- Pm-3m ScPt(110) on Cmce Ga(100): r2SCAN+rVV10 work per unit area to separate the interface into two free surfaces 2.00 J/m², shortest distance across the interface 2.51 Å, Φ(film) − Φ(substrate) -0.80 eV
- hexagonal gallium nitride (0001)A with a silicon carbide (111)B (F-43m) overlayer, coincidence cell 2: r2SCAN+rVV10 work per unit area to separate the interface into two free surfaces 6.59 J/m², shortest distance across the interface 1.94 Å, interface dipole potential 0.194 eV
- cubic gallium arsenide (111)B with a hexagonal cadmium sulfide (10-10) overlayer: r2SCAN+rVV10 work per unit area to separate the interface into two free surfaces 1.05 J/m², shortest distance across the interface 2.23 Å, interface dipole potential 0.89 eV
- monoclinic zirconia(11-1) with an orthorhombic V3B4(112) overlayer: r2SCAN+rVV10 (remark: this method failed a lab check: work of separation) work per unit area to separate the interface into two free surfaces 1.68 J/m²
- film of titanium(0001) on aluminum fluoride (01−12): r2SCAN+rVV10 (remark: this method failed a lab check: a work of adhesion's change between two substrates) reversible work per unit area to separate the interface into two free surfaces 1.39 J/m², work of adhesion (capped at twice the metal surface energy) 1.39 J/m², contact angle θ 115 deg
- I4/m Nb4N5(100) on I41/amd YVO4(100): r2SCAN+rVV10 (remark: this method failed a lab check: work of separation) work per unit area to separate the interface into two free surfaces 1.39 J/m²
- Ibam Ba2ZnAs2(110) on Pnma BaCO3(001): r2SCAN+rVV10 work per unit area to separate the interface into two free surfaces 0.683 J/m², shortest distance across the interface 2.69 Å, interface dipole potential 1.48 eV
- monoclinic tantalum diantimonide (10-1) with a CsCl-type NdCd(111) overlayer: r2SCAN+rVV10 work per unit area to separate the interface into two free surfaces 2.27 J/m², shortest distance across the interface 2.97 Å, Φ(film) − Φ(substrate) -2.31 eV